## Al2Zn9Sr3 [#71]
r2SCAN meta-GGA results
mean Sr Bader volume: 18.9 Å^3
mean Zn Bader volume: 21.3 Å^3
mean Al Bader volume: 16.7 Å^3

## Ba2Cu3O4F2 [I4/mmm]
r²SCAN+U results
mean Ba Bader volume: 24.0 Å^3
mean Cu Bader volume: 10.4 Å^3
mean O Bader volume: 12.7 Å^3
mean F Bader volume: 15.2 Å^3